{"formula": "Zr2RhAs", "sg": "Amm2, orthorhombic", "xc": "r²SCAN", "resistivity × MFP, worst axis [×10⁻¹⁶ Ω m²]": 27.7}